DFT results

SrIr2B2 (Fddd) was studied in PBE, where its shear modulus equals 67.3 GPa and its elastic modulus equals 178 GPa. MnMo2O4 (R-3m) was studied in r²SCAN+U, where its energy relative to the most stable decomposition products equals -40 meV per atom. Within r2SCAN, HfTiN2 (P4/mmm) ((1,1) superlattice) is found to have a V/N of 11 Å³ per atom. NOBr (Cm) was studied in HSE06+D3, where its net magnetization equals 0.0 μB/atom. Rb3Zr2Cl9 (R-3c) was studied in r²SCAN+rVV10, where its V/N equals 28 Å³ per atom. Within PBEsol, Sc2SeS (P4/mmm) is found to have a crystallographic density Dx of 4.549 g/cm^3, an average nearest-neighbor distance ⟨dNN⟩ of 2.637 Å, an average distance between S and its 6 nearest neighbours of 2.637 Å and an average distance between Se and its 6 nearest neighbours of 2.637 Å. NbTe4I (P-1) was studied in r²SCAN+D4, averaged at 300 K, where its average effective mass of holes equals 0.90 mₑ. Within r²SCAN+U, AgTiF6 (P21/c) is found to have a formation energy from the elements of -2.7 eV per atom. CsYCdSe3 (Cmcm) (gap: own, wavelength: 589, thickness: 500) was studied in r²SCAN+rVV10 with independent particles and r²SCAN+rVV10's gap, at long wavelengths, where its static refractive index in the independent-particle approximation equals 2.38 and its zero-frequency birefringence at the independent-particle level equals 0.135. Within r2SCAN, Cu3Al (I4/mmm) is found to have a V/N of 12 Å³ per atom. MoS2:Ta ([Ta] = 10^20 cm⁻³, growth temperature 900 °C, anion share 0.75) was studied in VASP (PBEsol), where its log10 of the hole concentration in cm⁻³ equals 20.00, its decimal logarithm of the solubility in atoms per cubic centimetre equals 20.93 and its dopant supersaturation equals -0.580 eV. BaCuSi (P63/mmc) was studied in r2SCAN, where its crystallographic density Dx equals 5.04 g/cm^3, its E_coh equals 3.84 eV per atom and its DOS at the Fermi level equals 0.66 per eV per atom.